When a statistically disordered mixed crystal of Cu2ZnGeS3Se (No. 121) is calculated with HSE06 hybrid DFT, the calculated band-gap bowing is 0.14 eV.